DFT results

Calculations on clausthalite (PbSe) with rSCAN yield a unit cell volume of 235.4 Å³, a number of atoms in the cell of 8 and a volume per atom of 29.43 Å³. Calculations on Mo₂MgSi₂ (space group P4/mbm, tetragonal) with r²SCAN yield a unit cell volume of 145.0 Å³ and a number of atoms in the cell of 10. Calculations on Mg₅Se₄Te (space group I4̄m2, tetragonal) with r²SCAN yield a unit cell volume of 553.4 Å³ and a number of formula units Z of 2. Calculations on Ga2Al4P3Bi3 (space group P-4m2) with r2SCAN+D4 yield a volume of the conventional unit cell (Z = 1) of 305.6 Å³ and a volume per atom of 25.47 Å³. With r²SCAN, we obtain for Pt₇AgO₁₆ (space group P1̄, triclinic) a unit cell volume (Z = 1) of 260.6 Å³. With r²SCAN, we obtain for D022-Ga₃Ti a unit-cell volume (Z = 2) of 123.5 Å³. Calculations on TaWTe2 (space group P-6) with rev-vdW-DF2 yield a volume of the conventional unit cell (12 atoms) of 332.4 Å³. With PBEsol, we obtain for MgCd₄STe₄ (space group R3m, rhombohedral) a unit cell volume (hexagonal axes, 30 atoms) of 959.7 Å³. With r2SCAN+rVV10, we obtain for CdAg₂GeSe₂S₂ (space group C2, monoclinic) a volume of the unit cell of 386.7 Å³ and a number of atoms in the cell of 16. With r2SCAN+rVV10, we obtain for As₂S₇ (space group Imm2, orthorhombic) a unit cell volume of 464.6 Å³ and a number of atoms in the cell of 18. Calculations on CuCa₂O₂Cl₂ (space group I4/mmm, tetragonal) with r²SCAN yield a unit-cell volume (14 atoms) of 225.3 Å³. Calculations on Sc₃LuS₃O₄ (space group Amm2, orthorhombic) with r²SCAN yield a volume of the conventional unit cell (Z = 2) of 321.1 Å³. With LDA, we obtain for 1T-VS₂ a unit cell volume of 46.31 Å³ and a number of formula units Z of 1. With SevenNet-l3i5 (machine-learned potential), we obtain for ZnPbSe₂ (space group R3̄m, rhombohedral) a conventional cell volume (hexagonal axes) of 290.7 Å³, a number of atoms in the cell of 12 and a volume per atom of 24.23 Å³. Calculations on CClF₃ (space group Cmc2₁, orthorhombic) with BLYP+D3(BJ) yield a conventional cell volume of 306.4 Å³, a number of formula units Z of 4 and a volume per atom of 15.32 Å³. With r²SCAN, we obtain for Zr₃LiO (space group Pm3̄m, cubic) a conventional cell volume of 88.55 Å³, a number of atoms in the cell of 5 and a volume per atom of 17.71 Å³. With r²SCAN, we obtain for CeMnNi4 (space group F-43m) a cell volume of 330.5 Å³ and a number of formula units Z of 4. With PET-OMAD-S (machine-learned potential), we obtain for PbSi3O8 (space group P2/m) a cell volume V (Z = 1) of 111.1 Å³ and a volume per atom of 9.260 Å³. With GFN1-xTB (tight binding), we obtain for ordered Ga₀.₅Al₀.₅P (space group P2/m, monoclinic) a unit cell volume (8 atoms) of 184.3 Å³. Calculations on Li₃As (space group Fm3̄m, cubic) with PBEsol yield a volume of the unit cell of 228.8 Å³ and a number of atoms in the cell of 16. With HSE06, we obtain for Al3InO4 (space group Amm2) a volume of the conventional unit cell of 223.5 Å³ and a number of formula units Z of 2. Calculations on Al₂GaHf (space group P4/mmm, tetragonal) with optB88-vdW yield a cell volume of 68.85 Å³ and a number of formula units Z of 1. With PBE, we obtain for AlV₆Sb (space group Pm3̄, cubic) a unit cell volume (Z = 1) of 116.4 Å³ and a volume per atom of 14.55 Å³. Calculations on alpha-PbO2-type SnO₂ with r²SCAN yield a volume of the conventional unit cell (Z = 4) of 142.3 Å³. Calculations on NiMoSi (space group F4̄3m, cubic) with SevenNet-l3i5 (machine-learned potential) yield a cell volume (12 atoms) of 175.4 Å³. Calculations on InCa₃P₃ (space group Pnma, orthorhombic) with r²SCAN yield a unit-cell volume of 675.6 Å³, a number of formula units Z of 4 and a volume per atom of 24.13 Å³. With r2SCAN+rVV10, we obtain for trigonal Te (space group P3₂21, trigonal) a cell volume V of 103.1 Å³ and a number of atoms in the cell of 3. Calculations on GaAg₃SrSe₄ (space group Fdd2, orthorhombic) with r²SCAN yield a unit cell volume of 1706 Å³ and a number of atoms in the cell of 72. Calculations on In₂Ag₃Ba₂ (space group Cmcm, orthorhombic) with r²SCAN yield a unit cell volume (28 atoms) of 808.4 Å³. With r2SCAN+U, we obtain for MoNaRb₂F₆ (space group Fm3̄m, cubic) a unit cell volume of 640.0 Å³ and a number of formula units Z of 4. Calculations on AuPt (space group Pm3̄m, cubic) with PBE yield a unit cell volume of 33.48 Å³, a number of atoms in the cell of 2 and a volume per atom of 16.74 Å³. Calculations on Sb2STeSe (space group P2/m) with LDA yield a cell volume of 266.8 Å³ and a number of atoms in the cell of 10.